Simulation summary

B3LYP run on Cs4Ca4AsPSb2 (Ama2) (remark: doubtful: it includes the strain energy of another functional's geometry) finished: energy relative to the ordered I4mm structure = -7.833 meV per atom